Crystal  Symmetry  Case  Functional  Remark  Result
InAlN₂  Pmc2₁  -  r²SCAN shifted to the HSE06 gap  -  calculated E_onset − E_g 0.07 eV; absorption threshold for vertical transitions at α = 10 μm⁻¹ 3.62 eV; direct absorption coefficient at 589 nm 0.00 per μm; ideal solar cell efficiency for a 0.5 μm thick absorber with direct absorption only 10.4 %
Ga3AlBN5  R3m  -  DFT (r2SCAN)  -  volume 10.1 Å³ per atom
CrMoF₆  R3̄  -  r²SCAN+U  -  bulk modulus B 32 GPa
Fe₂CoPd₅  Pbam  -  DFT (r2SCAN)  -  unscreened plasma frequency 5.04 eV; root mean square (RMS) electron velocity on the Fermi surface 5.45 ×10⁵ m/s; bulk resistivity × electron mean free path 13.8 ×10⁻¹⁶ Ω m²; minimum plasma frequency 4.75 eV; plasma frequency along the direction where it is highest 5.32 eV; figure of merit ρλ along the optimal transport axis 12.5 ×10⁻¹⁶ Ω m²
HfZrTiNi₂Pd₂As₄  Pm  -  r²SCAN with spin–orbit coupling  The undoped crystal's own electrons and holes change the coefficient by 10 μV/K or more up to 10²⁰ per cm³ at 300 K, up to 10²¹ at 600 K and up to 10²¹ at 900 K, and the second set's often at heavier doping and lower temperature too. Those values, of which some even have their sign reversed, hang on the overlap, and on giving electrons and holes the same relaxation time. r2SCAN can close a real gap. HSE06 gives these bands no gap  undoped electrical conductivity over relaxation time along the third principal axis at room temperature 6.2 ×10¹⁸ per Ω m s; undoped electrical conductivity over relaxation time along the third principal axis at 600 K 8.9 ×10¹⁸ per Ω m s; undoped electrical conductivity over relaxation time along the third principal axis at 900 K 11 ×10¹⁸ per Ω m s
Ca4ZnSe5  I-4m2  -  SevenNet-l3i5 (machine-learned potential)  -  lowest Γ-point phonon frequency excluding acoustic modes (imaginary reported as negative) 30.71 1/cm
A15 W₃Si  -  -  DFT (r2SCAN)  -  formation energy per atom -0.05 eV/atom
anatase TiO2  I41/amd  W on Ti's site  hybrid DFT (HSE06)  further charges may be stable  zero-phonon transition energy for hole capture by the q = +1 defect 3.48 eV; reorganisation energy λ for hole capture by a centre of charge +1 0.76 eV; average phonon energy for hole capture in charge state +1 94 meV; lower limit of the Huang-Rhys parameter for hole capture at q = +1 8.1; PL peak position for radiative hole capture by the +1 charge state 2.72 eV; emission bandwidth at room temperature for hole capture by a center of charge +1 0.65 eV
Y₂AsTe  R3̄m  -  r²SCAN+rVV10  -  formation energy per atom -1.77 eV/atom
La3ScMg4  P4/mmm  -  DFT (r2SCAN)  -  unscreened plasma frequency 2.43 eV; root mean square (RMS) electron velocity on the Fermi surface 2.91 ×10⁵ m/s; bulk resistivity × electron mean free path 27.9 ×10⁻¹⁶ Ω m²; minimum plasma frequency 1.74 eV; plasma frequency along the direction where it is highest 2.71 eV; figure of merit ρλ along the optimal transport axis 22.3 ×10⁻¹⁶ Ω m²
alpha-aluminium trifluoride  -  Ru interstitial (Ruᵢ), under the most favorable growth conditions for the defect  r²SCAN with HSE06 band edges  further charges may be stable  charge-state +2 formation energy (E_F at the VB maximum) -3.32 eV; charge-state 0 formation energy (E_F at the VB maximum) 8.97 eV; charge-state -1 formation energy (E_F at the VB maximum) 17.43 eV; charge-state -2 formation energy (E_F at the VB maximum) 27.15 eV
Bi4MgS7  Cm  -  r²SCAN+rVV10  -  volume 24.6 Å³ per atom
MgMnCu₄Zn₂  P4/mmm  -  SCAN  -  net spin moment 0.00 Bohr magnetons per atom
C₁₅H₁₂Cl₂O₂  P1̄  -  r²SCAN+rVV10  -  volume 10.2 Å³ per atom
Na₃Nd₃ZrSe₈  R3̄m  -  r²SCAN+rVV10  4f levels left out  calculated direct band gap 1.67 eV
SrCa₂P₂(0001) surface  P3̄m1  outermost layer Ca, subsurface P, from the bulk band edges  r²SCAN+rVV10  -  surface ionisation energy 3.02 eV